DFT results

* V5Ir2Pt4 (Pbam): r²SCAN nearest-neighbour V–Ir distance 2.49 angstrom, nearest-neighbour V–Pt distance 2.67 angstrom, dNN(Pt–Pt) 2.74 angstrom
* As4F18Fe (P2_1/c): r2SCAN+U+rVV10 G 10.1 GPa, Young modulus 25.9 GPa, Poisson's ratio 0.28, volumetric mass density 3.70 g/cm3, B 18.5 GPa, AU 0.46
* Ca3RhGa3 (C2/m): r²SCAN nearest-neighbour Rh–Ga distance 2.49 angstrom, dNN(Ga–Ga) 2.57 angstrom, nearest-neighbour Ca–Ga distance 3.05 angstrom, nearest-neighbour Ca–Rh distance 3.12 angstrom
* LaNiPtSn2 (P2_1/m): r²SCAN density of states at the Fermi level 0.54 per eV per atom
* Cd5PRu6 (Immm), at 10 GPa: MACE-MPA-0 (machine-learned potential) cell volume per atom 15.5 Å³/atom
* AgCaF6Rb2 (P4/mmm): r²SCAN nearest-neighbour Ag–F distance 2.14 angstrom, nearest-neighbour Ca–F distance 2.21 angstrom, nearest-neighbour Rb–F distance 3.04 angstrom
* GdYbS3 (Cmcm): r²SCAN nearest-neighbour Yb–S distance 2.63 angstrom, nearest-neighbour Gd–S distance 2.73 angstrom
* boron disulfide (P2_1/c), hole transport: r2SCAN + SOC 600 K Seebeck coefficient when doped to 1e+18 carriers per cubic centimeter 749 μV K⁻¹, 600 K Seebeck coefficient when doped to 1e+19 carriers per cubic centimeter 551 μV K⁻¹, 600 K Seebeck coefficient when doped to 1e+20 carriers per cubic centimeter 353 μV K⁻¹, 600 K Seebeck coefficient when doped to 1e+21 carriers per cubic centimeter 155 μV K⁻¹
* Y3Si6N11 (P4bm), holes: HSE06 + SOC 900 K Seebeck coefficient when doped to 1e+18 carriers per cubic centimeter 694 μV K⁻¹, 900 K Seebeck coefficient when doped to 1e+19 carriers per cubic centimeter 496 μV K⁻¹, 900 K Seebeck coefficient when doped to 1e+20 carriers per cubic centimeter 299 μV K⁻¹, 900 K Seebeck coefficient when doped to 1e+21 carriers per cubic centimeter 107 μV K⁻¹
* AuNSc3 (C2/c): r²SCAN mean ε2 over 800–2500 nm (interband only, no Drude term) 15
* Ag2GeP2 (I-42d): HSE06 + SOC electrical conductivity per relaxation time σ/τ of the undoped material at 300 K 0.028 ×10¹⁸ per Ω m s, electrical conductivity per relaxation time σ/τ of the undoped material at 600 K 0.39 ×10¹⁸ per Ω m s, electrical conductivity per relaxation time σ/τ of the undoped material at 900 K 1.2 ×10¹⁸ per Ω m s
* Mg7Y2 (Cmcm): r²SCAN ε′(633 nm) -13, ε2 at 633 nm 16
* nitrogen impurity on the Si site at the C49 TiSi2(021)/Si(110) interface, 1.19×10¹⁴ per cm²: r²SCAN (remark: another sort of site lies lower; the contact is strongly strained; a lone dopant may differ; an idealized interface; this method failed its lab check) energy on the substitutional site in the interior of Si relative to the main interface site 2.09 eV, energy of an interstitial in bulk Si relative to the main interface site 1.84 eV, energy change on moving the impurity from the main interface site to a lattice site in the fifth silicon atomic layer 2.15 eV, dopant energy on the Si lattice site in the third Si atomic layer from the interface, relative to the primary interface site 1.77 eV, energy difference ΔE (substitutional site in the 2nd Si atomic plane minus main interfacial site) 0.96 eV, relative energy when substituting for Si in the first Si atomic layer (main interface site = 0) 0.00 eV
* BaVS3 (Cmc21): r²SCAN (remark: elastically unstable) elastic stiffness C44 3.7 GPa, elastic stiffness C55 -8.9 GPa, elastic stiffness C66 23.2 GPa
* AgAsIn2Se2 (Cm): derived from the RPA on the volume (on r2SCAN's orbitals) RPA mass density 5.65 g/cm3
* 2H-silver gallium oxide, at 300 K: r²SCAN phonon thermal conductivity in the a direction inside one 100 nm grain 15 W/mK, κL along b in a single 100 nm grain 15 W/mK, intragrain lattice thermal conductivity along c for a grain size of 100 nm 15 W/mK